RuRhF6 (space group R-3) by DFT-HSE06 => ε_inf 3.91, RI 1.98, linear birefringence 0.085, R (below Eg) 0.108, electronic dipole polarizability 11.3 Å³ per formula unit
C5H8BrIN2OTe (space group P-1) by r2SCAN+D3(BJ) => formation energy per atom -0.29 eV per atom
Zr8VSn2 (space group Immm) by DFT-r2SCAN => net magnetic moment μ 0.06 μ_B/atom
CdNaOF (space group P4/mmm) by DFT-r2SCAN => D_calc 5.55 g/cm3, E_coh per atom 3.49 eV per atom
monoclinic ZrO2, Nb-on-Zr substitution by DFT-HSE06 => charge-state transition level (+1/0) referenced to the VBM 3.62 eV, charge-state transition level (+1/0) under the CBM 1.59 eV, charge-state transition level (0/-1) referenced to the VBM 4.30 eV, charge-state transition level (0/-1) under the CBM 0.90 eV
Ca4IrSn8 (space group Pmm2) by DFT-r2SCAN => formation energy per atom -0.46 eV per atom
GaFeAg2O4 (space group P-3m1), T = 300 K by r2SCAN+U => frequency below which phonons contribute 50% of κL 85 cm-1, frequency below which phonons contribute 90% of κL 217 cm-1
A15 Ti3Sb by DFT-r2SCAN => ε′(633 nm) -3.6, imaginary part of the dielectric constant at a wavelength of 633 nm 24
Cs3CmSb2O6 (space group P-3m1) by DFT-r2SCAN => main component Vzz of the EFG tensor at Sb -28.9 ×10²¹ V/m², asymmetry parameter η of the Sb EFG tensor 0.00, Sb quadrupolar coupling magnitude 380 MHz, highest zero-field quadrupole resonance frequency of the Sb nuclei 114 MHz, main component Vzz of the EFG tensor at O 8.35 ×10²¹ V/m², asymmetry parameter η of the O EFG tensor 0.02
TaNiBa2O6 (space group Fm-3m) by r2SCAN+U => N(EF) with SOC 0.17 per eV per atom
Sr2SbBr (space group I41/amd) by DFT-HSE06 => computed band gap Eg 1.66 eV
Al4CuLa3 (space group Pmmn) by DFT-r2SCAN => ε2^inter(3 eV) 10, ε2^inter(5 eV) 7.9
Ga4BiAs3 (space group Amm2) by r2SCAN with spin–orbit coupling (remark: The undoped crystal's own electrons and holes change the coefficient by 10 μV/K or more up to 10¹⁹ per cm³ at 300 K, up to 10²⁰ at 600 K and up to 10²⁰ at 900 K, and the second set's often at heavier doping and lower temperature too. Those values, of which some even have their sign reversed, hang on the overlap, and on giving electrons and holes the same relaxation time. r2SCAN can close a real gap. HSE06 gives these bands a gap of 0.04 eV) => thermoelectric power of the undoped crystal at room temperature 5 μV/K, thermoelectric power of the undoped crystal at 600 K -20 μV/K, thermoelectric power of the undoped crystal at 900 K -46 μV/K
La8Mg (space group I4/mmm) by DFT-r2SCAN => C_abs/V of a small sphere in water (400–700 nm) 15 μm²/μm³, C_abs/V of a small sphere in water (700–1350 nm) 3.1 μm²/μm³
Ag2Ta4O11 (space group R-3c), interstitial O by r2SCAN with HSE06 band edges => charge-state transition level (0/-2) referenced to the VBM 1.47 eV, charge-state transition level (0/-2) under the CBM 2.66 eV
V2TiO4 (space group P-1) by r2SCAN+U => G 91.1 GPa, Young's modulus of elasticity 231 GPa
V2CsBr6 (space group C2/m) by r2SCAN+U+rVV10 => volume per atom 34.8 Å³/atom
NiTi4Zr (space group P4/mmm) by DFT-r2SCAN => mean Bader charge on zirconium atoms -0.12 e, mean Bader charge on nickel atoms -1.45 e
ZrPd5Ag2 (space group I4/mmm) by HSE12 => computed band gap Eg 0.00 eV
SnLa4Te3 (space group I4/mmm) by r2SCAN+rVV10 => G 30.5 GPa, Young's modulus of elasticity 77.8 GPa, Poisson ratio 0.27, D_calc 6.41 g/cm3, B 57.6 GPa, universal anisotropy factor AU 2.7
C9H11Cu2N15 (space group P-1) by r2SCAN+rVV10 => hydrostatic pressure coefficient of the energy gap -2.3 meV/GPa, computed band-gap deformation potential dE_g/d ln V 0.04 eV, computed direct band gap deformation potential ∂Eg,dir/∂ln V 0.02 eV, d(log moment)/d(log volume) -0.05, B 15.4 GPa
Mn2Ge3S2Se3 (space group R3m), external pressure of 0.5 GPa by PET-OMat-S (machine-learned potential) => volume per atom 20.5 Å³/atom
CoTiI6 (space group C2/m) by r2SCAN+U+rVV10 => spacing between the uppermost valence band and the next one of like spin 0.14 eV
Bi2CaO6 (space group P42/mnm) by DFT-r2SCAN => G 57.7 GPa, Young's modulus of elasticity 150 GPa, Poisson ratio 0.30, D_calc 7.24 g/cm3, B 123 GPa, universal anisotropy factor AU 2.6